Calculated properties

* Cd₂Sn₂Sb₃ (cadmium tin antimonide) (space group R-3m): rev-vdW-DF2 magnetic moment per formula unit 0.00 μB
* Ga₃AlTa₂Sb₂O₁₆ (space group P2): DFT-r2SCAN magnetic moment per formula unit 0.00 μB
* SrCoP2O7 (space group P21/c): r²SCAN+U magnetic moment per formula unit 0.00 μB
* Co₄TlGaO₇ (cobalt thallium gallium oxide) (space group P6₃/mmc): DFT-r2SCAN magnetic moment per formula unit 0.00 μB
* MgBeTe2 (space group I-42d): DFT-HSE06 magnetic moment per formula unit 0.00 μB
* B2 RhAl (space group Pm-3m): DFT-PBE magnetic moment per formula unit 0.00 μB
* YNiGe (yttrium nickel germanide) (space group Pnma): DFT-PBEsol magnetic moment per formula unit 0.00 μB
* Heusler-type Mn₃Si: DFT-r2SCAN (remark: doubtful: the run may have ended in a false, metastable or unconverged electronic or spin state) magnetic moment per formula unit 3.0 μB
* Co2MnGe (space group Fm-3m): r²SCAN0 (remark: in its own antiferromagnetic order) magnetic moment per formula unit 0.00 μB
* Hf2PbC (space group R-3m): DFT-r2SCAN magnetic moment per formula unit 0.00 μB
* PdSi (palladium silicide) (space group P2₁3): DFT-r2SCAN magnetic moment per formula unit 0.00 μB
* TiRhPd2 (space group P4/mmm): DFT-r2SCAN magnetic moment per formula unit 0.00 μB
* CsCl-type RuAl: r²SCAN+D3 magnetic moment per formula unit 0.00 μB
* Cr-Zn compound CrZn₄ (space group I4/m): DFT-PBEsol magnetic moment per formula unit 3.44 μB
* TlAl₇Cr₇GeSb₈O₄₈ (space group C2): r²SCAN+U (remark: the magnetic order is undecided) magnetic moment per formula unit 14.00 μB
* FeCo2B (space group Pnma): SCAN magnetic moment per formula unit 5.42 μB
* AgBe₃AlS₅ (silver beryllium aluminum sulfide) (space group P3m1): DFT-r2SCAN magnetic moment per formula unit 0.00 μB
* Cs₂CuVCl₆ (cesium copper vanadium chloride) (space group P-3m1): r²SCAN+U+rVV10 (remark: the magnetic order is undecided) magnetic moment per formula unit 2.0 μB
* Ti4Ge3SiO16 (space group P-42m): DFT-HSE06 magnetic moment per formula unit 0.00 μB
* InSb₃S₆ (space group Cmc2₁): HSE06+D3 magnetic moment per formula unit 0.00 μB
* CuAlSi₂As₄ (space group I-4): DFT-r2SCAN magnetic moment per formula unit 0.00 μB
* Pd₃S₄Br₂ (space group C2/m): optB86b-vdW magnetic moment per formula unit 0.00 μB
* KMgP (potassium magnesium phosphide) (space group P6₃/mmc): LAK magnetic moment per formula unit 0.00 μB
* BaGe₂ (barium germanide) (space group P-3m1): r²SCAN+rVV10 magnetic moment per formula unit 0.00 μB